Formula, Space group, Case, Theory, Remark, Result
SrPtZn2Al, Imm2, -, r²SCAN, -, DOS at the Fermi level 0.45 per eV per atom
FeMg2H6, #225, evaluated at temperature T = 300 K, r²SCAN, -, median free path ℓ of the phonons that carry heat 12 nm; median heat-carrier speed 4.3 km s⁻¹; median lifetime of heat-carrying phonons 2.6 ps
ZnNaP, #194, -, r²SCAN, -, relative total energy ΔE of the half-Heusler structure 192 meV per atom
Pb3SnTe4, R-3m, -, HSE06, -, calculated smallest direct gap 0.89 eV
AlFe2Y2, #71, -, r²SCAN, -, formation energy from the elements -0.10 eV atom⁻¹
Na3Rb2IO6, #12, -, r²SCAN, -, VB1–VB2 splitting 0.00 eV
ordered Mg0.125Cd0.875Te2, #2, -, perturbation theory (r²SCAN), -, electronic contribution to the dielectric constant as entered in AMSET 12.1
BSeCl, C2/m, -, r²SCAN+rVV10, -, effective electron mass in the b direction 0.28 mₑ; out-of-plane (⊥ ab) electron effective mass m* 1.4 mₑ; a-axis electron effective mass 8.2 mₑ
CoMn, #74, -, r²SCAN, -, second-order elastic constant C44 48.0 GPa; second-order elastic constant C55 114 GPa; second-order elastic constant C66 114 GPa
CoB4O7, #63, -, r²SCAN+U, -, "rms displacement of O along the a axis at 298 K 0.060 Å; RMS atomic displacement (O, b axis, 298 K) 0.060 Å; root-mean-square displacement of oxygen along the c axis at 298 K 0.058 Å"
HfSe, #194, -, HISS, -, lowest Γ-point phonon frequency excluding acoustic modes (imaginary reported as negative) 118.7 cm^-1
a-La2Hf2O7, -, "Cu at an interstitial site, averaged over sites", HSE06, this method missed its lab check; a learned potential made the glass, "ε_vert(0→+1) − E_VBM 3.02 eV; vertical defect level below Ec, charge state 0 to +1 2.31 eV; ε_vert(0→-1) − E_VBM 5.01 eV; vertical defect level below Ec, charge state 0 to -1 0.33 eV; ε_vert(-1→0) − E_VBM 2.44 eV; vertical defect level below Ec, charge state -1 to 0 2.89 eV"
Al2Ru7, #164, -, PBEsol+DMFT, -, largest long-lived d-shell local moment in the paramagnetic state 0.902 μ_B; max. instantaneous d moment 1.761 μ_B; mass enhancement m*/m 1.684
SnHf2O6, #136, -, "r²SCAN with the gap of HSE06, with independent particles", -, max. principal optical refractive index extrapolated to zero photon energy 2.05; single-oscillator energy E0 10.2 eV
Cu2AgSbTe4, #121, -, r²SCAN+SOC, -, "near-Fermi-level density of states (DOS, window half-width ≈ 0.2 eV) 0.173 states/eV per atom"
bixbyite In2O3, #206, C on the O site next to W on the In site, HSE06, a level of C_O–W_In may be missing, metastable transition level ε(4+/3+) measured from the VBM 1.13 eV; metastable transition level ε(4+/3+) measured down from the CBM 1.47 eV; metastable transition level ε(3+/2+) measured from the VBM 2.17 eV; metastable transition level ε(3+/2+) measured down from the CBM 0.43 eV; metastable transition level ε(2+/+) measured from the VBM 1.46 eV; metastable transition level ε(2+/+) measured down from the CBM 1.15 eV
Ga2MgGeN4, #121, in the MgGa2SnN4 lattice, HSE06, -, calculated direct band gap 2.747 eV
ordered Hf0.5Ti0.5NBr, #25, -, r²SCAN+rVV10, -, energy above the convex hull 37 meV per atom; cohesive energy (E_coh) 5.78 eV atom⁻¹; crystallographic density Dx 5.84 g cm⁻³; spin-orbit-corrected formation energy per atom -1.754 eV atom⁻¹
"a-Se-Sb-Ge (27 at.% Sb and 20 at.% Ge, balance Se)", -, -, r²SCAN+rVV10, a learned potential made the glass; this method failed its lab check; its conductivities tend to be low, harmonic (Allen-Feldman) thermal conductivity at 100 K 0.141 W/m-K; harmonic (Allen-Feldman) thermal conductivity at 150 K 0.149 W/m-K; harmonic (Allen-Feldman) thermal conductivity at 200 K 0.153 W/m-K; harmonic (Allen-Feldman) thermal conductivity at 250 K 0.154 W/m-K; harmonic (Allen-Feldman) thermal conductivity at 400 K 0.156 W/m-K; harmonic (Allen-Feldman) thermal conductivity at 500 K 0.157 W/m-K
AuAg3Te2, #2, -, r²SCAN+rVV10, -, Fermi-level DOS including spin-orbit effects 0.19 per eV per atom
FrS2AtO8, C2/m, -, r²SCAN shifted to the HSE06 gap, -, photon energy at which the direct absorption coefficient reaches 1 μm⁻¹ 4.37 eV; calculated absorption onset relative to the band gap 0.43 eV; photon energy at which the direct absorption coefficient reaches 10 μm⁻¹ 4.62 eV; direct absorption coefficient at 589 nm 0.00 per μm; theoretical maximum power conversion efficiency of a 0.5 μm thick solar cell from direct absorption 0.0 %
Sn2Ca3O7, #36, -, r²SCAN, -, energy above the convex hull 25 meV per atom; cohesive energy (E_coh) 5.33 eV atom⁻¹; crystallographic density Dx 4.99 g cm⁻³; spin-orbit-corrected formation energy per atom -2.606 eV atom⁻¹
Cs2Pb(NO3)2Cl2, I41/amd, -, HSE06, -, calculated energy gap 3.84 eV
amorphous indium tin gallium zinc oxide (In0.68Sn0.14Ga0.12Zn0.06O1.54), -, -, r²SCAN with HSE06's shift, a learned potential made the glass, index of refraction at 633 nm 2.110
Cu2YLaO2S2, #99, mobile holes (h⁺), HSE06 with spin–orbit coupling, -, 300 K Seebeck coefficient when doped to 1e+18 carriers per cubic centimeter 590 μV K⁻¹; 300 K Seebeck coefficient when doped to 1e+19 carriers per cubic centimeter 392 μV K⁻¹; 300 K Seebeck coefficient when doped to 1e+20 carriers per cubic centimeter 204 μV K⁻¹; 300 K Seebeck coefficient when doped to 1e+21 carriers per cubic centimeter 66 μV K⁻¹
Co4N, Pm-3m, -2% uniaxial strain along [111], WC, -, net magnetization 1.23 μ_B/atom
AuHf2, #139, (001) slab, r²SCAN, -, work function Φ 4.52 eV
orthorhombic Hf3AlN (001) with a cubic YPd3 (110) overlayer, -, -, r²SCAN+rVV10, -, separation work 4.24 J m-2; shortest film–substrate distance 2.43 Å; contact potential across the interface 0.513 eV
Ga2SeS2, #44, -, r²SCAN, -, mean net atomic charge of Ga from Bader analysis 1.24 e; mean net atomic charge of Se from Bader analysis -0.68 e; mean net atomic charge of S from Bader analysis -0.90 e
Fe4Ca3Si4, #217, -, r²SCAN, -, Ca 3d PDOS at EF (states/eV/Ca atom) 0.26; Fe 3d PDOS at EF (states/eV/Fe atom) 1.33; Si 3p PDOS at EF (states/eV/Si atom) 0.31
Ti3IrAl2N, Fd-3m, -, r²SCAN, -, second-order elastic constant C11 374 GPa; second-order elastic constant C12 108 GPa; second-order elastic constant C44 111 GPa
PtRu, #123, [100]–[001] shear strain: +3.6%, r²SCAN, -, lowest Γ-point phonon frequency excluding acoustic modes (imaginary reported as negative) 146.1 cm^-1